Computed values

Hf3Zr3C2P2 in #8 by r2SCAN => conventional cell volume 325.2 Å³, number of atoms in the cell 20, volume per atom 16.26 Å³
InAuI2 in #12 by r2SCAN => conventional cell volume (8 atoms) 322.6 Å³, volume per atom 40.32 Å³
half-Heusler VRuSb in F-43m by r2SCAN+rVV10 => conventional cell volume 215.0 Å³, number of formula units Z 4, volume per atom 17.92 Å³
Ag2HgGeO4 in Fmm2 by r2SCAN => conventional cell volume 489.6 Å³, number of atoms in the cell 32
Mg2GaSbO6 in #146 by r2SCAN+rVV10 => conventional cell volume (hexagonal axes, 30 atoms) 308.7 Å³
tungsten phosphide (WP) in #187 by SCAN => conventional cell volume 28.56 Å³, number of atoms in the cell 2
NpSn2Cl8 in #12 by r2SCAN+rVV10 => conventional cell volume (22 atoms) 638.0 Å³
Co2CuAg in #156 by EAM (force field) => conventional cell volume (Z = 1) 52.16 Å³